r²SCAN gives the Ni-Ga-Sn compound NiGaSn [F-43m] a DOS at EF of 0.31 per eV per atom.

HSE06 gives C14H14CoN8O2 [P21/c] a theoretical monolayer energy gap of 2.78 eV.

r²SCAN predicts that CsMgScSe3 (cesium magnesium scandium selenide) [Cmcm] has an E_f of -1.72 eV/atom.

HSE06 predicts that Al2TeSe4 [I4/m] has a theoretical minimum vertical gap between the valence and conduction bands of 2.58 eV, a theoretical Eg^SOC of 2.09 eV and a theoretical minimum vertical band gap in the presence of SOC of 2.46 eV.

LDA gives a dilute Pb solute in Cu24Al7Pb [Imm2] an enthalpy of solution of the dopant of 1.58 eV, an E_sol(dopant) at the solubility limit of 1.58 eV, an impurity relaxation volume Ω_rel of 11.3 Å^3 and a binding energy E_bind between a dopant atom and a vacancy of 0.45 eV.

r²SCAN predicts that Ca2ThNpN4 (calcium thorium neptunium nitride) [P2/m] has a ΔE to next VB (same spin) of 0.49 eV.

r²SCAN predicts that V8WGe [R-3m] has a maximum local moment m_max of 1.25 Bohr magnetons, a magnetization of 0.00 T and a Fermi-level spin polarization magnitude of 0.00 %.

r²SCAN predicts that K2LiN3H6 [P42/m] has an E_f of -0.48 eV/atom.